DFT results

Formula  Symmetry  Method  Remark  Magnetization M [μ_B/atom]  experiment
TaMoRe2  No. 225  r2SCAN  -  0.0  -
YAuH2  No. 129  PBEsol  -  0.0  -
Na2BaSiO4  No. 11  r2SCAN  -  0.0  -
Ag6ZnF12  No. 148  r2SCAN  -  0.2  -
Cs3Eu(AsO4)2  No. 11  r2SCAN  -  0.4  -
PbMnIn2Br6  P21/c  r2SCAN+U+rVV10  -  0.0  -
Ti2FeAl3  No. 194  r2SCAN  -  0.0  -
TlAgScBr6  C2  r2SCAN+rVV10  -  0.0  -
CdCl2-type CoCl2  R-3m  r2SCAN0  in its own antiferromagnetic order  0.0  -
MnF4  No. 64  r2SCAN+U+rVV10  -  0.0  -
NiZr2O5  No. 14  r2SCAN+U  the magnetic order is undecided  0.2  -
Be4BP  I-4  r2SCAN  -  0.0  -
Sb2SiS6  No. 2  r2SCAN+rVV10  -  0.0  -
NiPO4  No. 63  r2SCAN+U  -  0.4  -
ordered Cd0.5Zn0.5Sb  No. 11  r2SCAN  -  0.0  -
Ti2In2N  P63/mmc  r2SCAN  -  0.0  -
CoMn2FeN4  No. 82  r2SCAN  -  0.1  -
NaLiOsBr6  No. 163  r2SCAN+rVV10  -  0.0  -
Ba3UHf2O9  No. 164  r2SCAN+U  -  0.1  -
Ti3O3F6·H2O  No. 35  r2SCANh  -  0.0  -
Ti2CH  No. 166  r2SCAN  -  0.0  -
Ca2GaSnN3  P21/c  r2SCAN  -  0.0  -
NiCr2O4  No. 46  r2SCAN+U  -  0.0  NiCr2O4 (spinel): saturation moment per atom 0.043 μB (4.2 K, at 7.4 kG)
Sr4CuZnW2O12  No. 83  r2SCAN  -  0.0  -
AuInO2  No. 194  r2SCAN  -  0.0  -
La4ScAg3  Pmmm  r2SCAN  -  0.0  -
CoGeO3  No. 148  r2SCAN+U  -  0.0  -
MgFeVMo3O14  P21  r2SCAN+U  -  0.0  -
MgCoGa  Imma  r2SCAN  -  0.5  -
ordered BeSiAs1.5P0.5  No. 5  r2SCAN  -  0.0  -
ordered Ga0.5Al0.5As0.5P0.5  No. 160  HSE06  -  0.0  -
CaTiCu2  No. 123  PBEsol  -  0.1  -